Simulation summary

According to DFT (r2SCAN), hexagonal FeIr2Na3O9Sc2 (P63/mmc, no. 194) has a net moment per formula unit of 0.00 μB.
According to r2SCAN+rVV10, rhombohedral Cu3SeTe3V (R3m, no. 160) has a net moment per formula unit of 0.00 μB.
At the DFT (PBEsol) level, orthorhombic HfN2Ti2 (Immm, no. 71) shows a net moment per formula unit of 0.00 μB.
According to DFT (PBEsol), A15 GaV3 (Pm-3n, no. 223) has a net moment per formula unit of 0.17 μB.
At the DFT (r2SCAN) level, rhombohedral Ga3Mn2Rh6SnZr2 (R3m, no. 160) shows a net moment per formula unit of 0.07 μB.
According to DFT (r2SCAN), Ba2AgPtO6 (I4/m) has a net moment per formula unit of 2.94 μB.
At the r2SCAN+rVV10 level, VCu2Bi (Pmm2) (remark: the magnetic order is undecided) shows a net moment per formula unit of 0.02 μB.
At the r2SCAN+rVV10 level, monoclinic As4Ga2Sr3 (C2/c, no. 15) shows a net moment per formula unit of 0.00 μB.
At the DFT (r2SCAN) level, LaNi4As2 (P42/mnm) (remark: the magnetic order is undecided) shows a net moment per formula unit of 0.57 μB.
According to r2SCAN+rVV10, monoclinic Ba4I5Sn (C2/m, no. 12) has a net moment per formula unit of 0.00 μB.
At the DFT (r2SCAN) level, Cr3Ru2Al8 (I-43m) shows a net moment per formula unit of 0.00 μB.
According to DFT (r2SCAN), monoclinic MgMn2O3 (C2/m, no. 12) has a net moment per formula unit of 0.00 μB.